Simulation summary

Compound	Symmetry	Method	Remark	Result
MgSc3O	Pm-3m	HSE12	-	unit-cell volume (5 atoms) 89.32 Å³
Al2CS	I-42d	PBEsol	-	unit cell volume 242.9 Å³; number of formula units Z 4
AlGa2In3As6	Pmm2	PET-OMat-S (machine-learned potential)	-	volume of the unit cell 318.8 Å³; number of formula units Z 1; volume per atom 26.57 Å³
AuNiNb6	Pm-3	PBEsol	-	conventional cell volume (8 atoms) 133.2 Å³
TaNb2Ge6	C222	OFR2	-	cell volume V (Z = 2) 286.2 Å³
Au7Ni	I4/mmm	r²SCAN	-	cell volume (16 atoms) 266.7 Å³; volume per atom 16.67 Å³
Rh6YGe4	P-6m2	r²SCAN	-	cell volume (11 atoms) 169.3 Å³
Cu3W	Pm-3m	HSE03	doubtful	unit cell volume (Z = 1) 53.09 Å³; volume per atom 13.27 Å³